GaN (100) [F-43m]/MgTa2O6 (100) [P42/mnm] heterojunction, lattice match 2; r²SCAN+rVV10 with HSE06 band edges; valence-band offset (film minus the substrate): 0.789 eV; conduction-band offset (film minus the substrate): -0.650 eV
AgInSe2 (110) [I-42d]/AgAlTe2 (110) [I-42d] heterojunction; r²SCAN+rVV10 (remark: not checked against measurements); valence-band offset (film minus the substrate): -0.28 eV; conduction-band offset (film minus the substrate): -1.52 eV